- In4AsN3 (P-43m): DFT-PBEsol unit-cell volume (8 atoms) 145.7 Å³
- Ti3Se5Te (P3m1): r2SCAN+D3(BJ) unit cell volume 204.2 Å³, number of atoms in the cell 9
- Zr2AgAl2 (P4/mbm): SevenNet-l3i5 (machine-learned potential) (remark: doubtful: it relaxed to a cell whose proportions differ from the given one's by over 8%) unit cell volume 196.3 Å³, number of atoms in the cell 10
- ZrNbGa (P4/nmm): SCAN unit cell volume 112.6 Å³, number of atoms in the cell 6
- wurtzite AlAs: revTPSS volume of the unit cell 91.93 Å³, number of atoms in the cell 4
- CdPb3TeSe3 (Cm): DFT-PBE unit-cell volume 499.1 Å³, number of atoms in the cell 16
- H2HgNCl (Pmma): SevenNet-0+D3(BJ) (machine-learned potential) unit cell volume (10 atoms) 153.9 Å³
- SnCl4 (P-43m): HSE06+D3 (remark: doubtful: two programs disagree under rev-vdW-DF2) unit cell volume 173.4 Å³, number of atoms in the cell 5, volume per atom 34.68 Å³
- MnTiTe4 (P2/m): r2SCAN+rVV10 unit cell volume (6 atoms) 166.1 Å³
- ordered Sc0.5Al0.5N (P-4m2): DFT-r2SCAN unit cell volume 49.58 Å³, number of atoms in the cell 4
- MoSeS (P-6m2): HSE06+D3 volume of the conventional unit cell (Z = 2) 107.2 Å³
- Nb: EAM (force field) volume of the unit cell 36.20 Å³, number of atoms in the cell 2
- InGa3P4 (R3m): DFT-PBE cell volume (hexagonal axes) 533.1 Å³, number of formula units Z 3
- Y4RhH12 (Im-3m): DFT-r2SCAN unit cell volume (Z = 2) 334.9 Å³
- CsMnSbS3 (Cmcm): r2SCAN+rVV10 unit cell volume 655.7 Å³, number of atoms in the cell 24
- beta-Y2Si2O7 (C2/m): DFT-r2SCAN volume of the conventional unit cell 286.8 Å³, number of atoms in the cell 22
- SrAcAlO4 (I4mm): DFT-r2SCAN volume of the unit cell (14 atoms) 186.2 Å³, volume per atom 13.30 Å³
- Ga3PSb2 (P3m1): SevenNet-l3i5 (machine-learned potential) cell volume V 156.4 Å³, number of formula units Z 1
- Zr4NbC3N2 (R-3m): DFT-r2SCAN cell volume (hexagonal axes) 369.1 Å³, number of formula units Z 3, volume per atom 12.30 Å³
- Pb16CrTi15O48 (Fm-3m): DFT-PBEsol cell volume (Z = 4) 3840 Å³
- HfWTi2Si4 (Pm): DFT-PBE volume of the conventional unit cell 122.1 Å³, number of atoms in the cell 8
- ScGe2InSeS4 (Cm): DFT-PBEsol volume of the conventional unit cell (18 atoms) 384.4 Å³, volume per atom 21.35 Å³
- Ti6NiAs2 (P-62m): HISS cell volume 136.4 Å³, number of formula units Z 1
- MgBe4CdTe6 (P3): DFT-r2SCAN conventional cell volume 316.0 Å³, number of formula units Z 1, volume per atom 26.33 Å³
- Mo2NiPd11Zn2 (I4/mmm): PET-OMat-S (machine-learned potential) cell volume (32 atoms) 473.4 Å³, volume per atom 14.79 Å³
- ordered CsBr0.5I0.5 (P4/mmm): DFT-PBE unit cell volume (4 atoms) 186.4 Å³
- GeRuSiO6 (P2_1): DFT-r2SCAN unit-cell volume (72 atoms) 859.7 Å³
- MgCd3Zn2S6 (P31m): DFT-r2SCAN unit cell volume 275.2 Å³, number of formula units Z 1
- Cd2ZnSe2S (Imm2): DFT-r2SCAN cell volume V 304.8 Å³, number of atoms in the cell 12
- ordered RbTa0.5Nb0.5O3 (Imm2): DFT-PBEsol unit-cell volume (20 atoms) 265.1 Å³
- La2MoN3 (P2_1/m): DFT-r2SCAN conventional cell volume (Z = 2) 178.9 Å³
- Ba2Mg3Zn (R-3m): SevenNet-0 (machine-learned potential) conventional cell volume (hexagonal axes, 18 atoms) 574.1 Å³